Calculated properties

r2SCAN with HSE06's edges run on barium yttrium tantalate [#87], partner: Al(001), face: (0 0 1) finished: n-type Schottky barrier height with Al(001) (r2SCAN with HSE06 band edges) = 1.50 eV, ΦBp at the Al(001) contact (r2SCAN, HSE06 band edges) = 3.59 eV